{"formula": "SrLaAsSe", "sg": "R3m", "case": "La on Sr's site, in the growth that favours it most", "xc": "r2SCAN+rVV10 with HSE06 band edges", "formation energy with Fermi level in mid gap [eV]": -0.59}
{"formula": "stannite HgCu2GeS4", "sg": "#121", "case": "Hg-on-Cu antisite defect, at the allowed chemical potentials that minimize its formation energy", "xc": "r2SCAN with HSE06 band edges", "remark": "further charges may be stable", "formation energy with Fermi level in mid gap [eV]": 0.35}